Ag2CrF8 (P-1) by DFT-r2SCAN → shear elastic modulus 19 GPa, modulus of elasticity in tension 51 GPa
HfCoCu (Cmcm) by DFT-r2SCAN → shear elastic modulus 63.3 GPa, modulus of elasticity in tension 170 GPa, Poisson's ratio 0.34, mass density 11.8 g/cm3, hydrostatic bulk modulus 176 GPa, Ranganathan–Ostoja-Starzewski anisotropy index 0.49
CaCuMn2Tc4O12 (Immm) by r²SCAN+U → shear elastic modulus 90 GPa, modulus of elasticity in tension 237 GPa
NbS (P-6m2) by DFT-r2SCAN → shear elastic modulus 106 GPa, modulus of elasticity in tension 269 GPa
Ba3Cu2Sc2O5S2 (I4/mmm) by DFT-r2SCAN → shear elastic modulus 49.8 GPa, modulus of elasticity in tension 127 GPa, Poisson's ratio 0.27, mass density 5.51 g/cm3, hydrostatic bulk modulus 88.8 GPa, Ranganathan–Ostoja-Starzewski anisotropy index 0.50
LiMg6GaO8 (P4/mmm) by DFT-r2SCAN → shear elastic modulus 124 GPa, modulus of elasticity in tension 297 GPa
Gd2Pt (Pnma) by DFT-r2SCAN → shear elastic modulus 20.4 GPa, modulus of elasticity in tension 55.9 GPa, Poisson's ratio 0.37, mass density 11 g/cm3, hydrostatic bulk modulus 70.2 GPa, Ranganathan–Ostoja-Starzewski anisotropy index 0.61
Mo3Co2N (P4132) by DFT-r2SCAN → shear elastic modulus 97.1 GPa, modulus of elasticity in tension 261 GPa, Poisson's ratio 0.34, mass density 9.54 g/cm3, hydrostatic bulk modulus 279 GPa, Ranganathan–Ostoja-Starzewski anisotropy index 0.23
Ca3Ni4Si4 (I-43m) by DFT-r2SCAN → shear elastic modulus 54.8 GPa, modulus of elasticity in tension 140 GPa, Poisson's ratio 0.28, mass density 4.25 g/cm3, hydrostatic bulk modulus 104 GPa, Ranganathan–Ostoja-Starzewski anisotropy index 0.04
Nb3Pt2N (P4132) by DFT-r2SCAN → shear elastic modulus 102 GPa, modulus of elasticity in tension 272 GPa, Poisson's ratio 0.33, mass density 13.1 g/cm3, hydrostatic bulk modulus 269 GPa, Ranganathan–Ostoja-Starzewski anisotropy index 0.06
NiZnSb (Pnma) by DFT-r2SCAN → shear elastic modulus 42 GPa, modulus of elasticity in tension 109 GPa
Zr8Sn (I4/mmm) by DFT-r2SCAN → shear elastic modulus 40 GPa, modulus of elasticity in tension 106 GPa
ZnCr5S8 (I-4m2) by DFT-r2SCAN → shear elastic modulus 39.3 GPa, modulus of elasticity in tension 103 GPa, Poisson's ratio 0.31, mass density 3.83 g/cm3, hydrostatic bulk modulus 91.3 GPa, Ranganathan–Ostoja-Starzewski anisotropy index 0.28
BaNi2(PO4)2 (R-3) by r²SCAN+U → shear elastic modulus 53.5 GPa, modulus of elasticity in tension 132 GPa, Poisson's ratio 0.23, mass density 4.73 g/cm3, hydrostatic bulk modulus 70.7 GPa, Ranganathan–Ostoja-Starzewski anisotropy index 1.0
SmRhIn2 (Cmcm) by DFT-r2SCAN → shear elastic modulus 29.9 GPa, modulus of elasticity in tension 81.1 GPa, Poisson's ratio 0.36, mass density 9.07 g/cm3, hydrostatic bulk modulus 92.9 GPa, Ranganathan–Ostoja-Starzewski anisotropy index 2.4
EuCl3 (P21/m) by r²SCAN+rVV10 → shear elastic modulus 19.4 GPa, modulus of elasticity in tension 49.7 GPa, Poisson's ratio 0.28, mass density 4.37 g/cm3, hydrostatic bulk modulus 37.1 GPa, Ranganathan–Ostoja-Starzewski anisotropy index 0.61 [expt.: EuCl3 (P63/m): density = 4.471 g/cm³ (308 K)]